First-principles data

InPuSnBr₆ (indium plutonium tin bromide) (P3̄1c, trigonal) by r2SCAN+rVV10 -> m* of holes parallel to the (001) plane 1.0 m_0, mh* (∥ c) 1.3 m_0
ordered MnBr₁.₅Cl₀.₅ (C2/m, monoclinic) by r2SCAN+U+rVV10 -> hole effective mass along b 0.66 m_0, mh* (∥ c) 11 m_0
Sn4Se3S (Pmn21) by r2SCAN+rVV10 -> hole effective mass along the a axis 0.18 m_0, hole effective mass along b 0.32 m_0, mh* (∥ c) 0.47 m_0
BaFeMo₂O₈ (barium iron molybdenum oxide) (C2/m, monoclinic) by r2SCAN+U -> hole effective mass at 10 degrees from the crystallographic a direction 18 m_0, hole effective mass along b 25 m_0